{"compound": "K2Sr2NpO6", "space_group": "C2/m", "method": "r2SCAN+U", "formation energy [eV/atom]": -2.80}
{"compound": "monoclinic ordered GePoTe0.5S0.5", "space_group": "#6", "system": "1 + 1 superlattice", "method": "OFR2", "remark": "doubtful: it includes the strain energy of another functional's geometry", "formation energy [eV/atom]": -0.01}